DFT results

Hf2Pd (I4/mcm) was studied in r2SCAN, where its cell volume V equals 234.4 Å³ and its number of formula units Z equals 4.
Within SevenNet-0 (machine-learned potential), L12 HfRh₃ is found to have a conventional cell volume of 61.87 Å³, a number of formula units Z of 1 and a volume per atom of 15.47 Å³.
Within mBEEF, CaScPt2Al (I-4m2) is found to have a volume of the unit cell of 203.7 Å³ and a number of atoms in the cell of 10.
Within r2SCAN+D3(BJ), H₂AlI₅ (P1) is found to have a cell volume (Z = 1) of 280.5 Å³ and a volume per atom of 35.06 Å³.
La₄Co₅Ru intermetallic (C2/m) was studied in r2SCAN, where its cell volume V (20 atoms) equals 404.8 Å³ and its volume per atom equals 20.24 Å³.
Within PET-MAD-S 1.6 (machine-learned potential), Sc3RuC4 (Immm) is found to have a unit-cell volume of 184.2 Å³ and a number of formula units Z of 2.
Within r2SCAN, NaSr₂NSe (P4/mmm) is found to have a volume of the conventional unit cell (5 atoms) of 120.5 Å³.
Within PBEsol, cadmium zinc selenide (CdZn₄Se₅) (I4̄m2) is found to have a cell volume V of 469.9 Å³, a number of formula units Z of 2 and a volume per atom of 23.49 Å³.
Within PBEsol, LiMnSbO (Pmma) is found to have a volume of the conventional unit cell (8 atoms) of 126.5 Å³ and a volume per atom of 15.81 Å³.
rubidium uranate (Rb₂UO₄) (I4/mmm) was studied in r2SCAN, where its volume of the unit cell equals 265.0 Å³ and its number of atoms in the cell equals 14.
Within r2SCAN, L21 Rh₂MnGe is found to have a unit-cell volume (16 atoms) of 220.0 Å³ and a volume per atom of 13.75 Å³.
Within PBEsol, KSeO4 (P-1) is found to have a unit cell volume (12 atoms) of 211.1 Å³.